Simulation summary

According to DFT-r2SCAN, Ti8CN7 [Fm-3m] has a phonon-limited resistivity at 300 K along the best direction in r2SCAN, with any correction for spin-orbit coupling of 20.89 μΩ cm.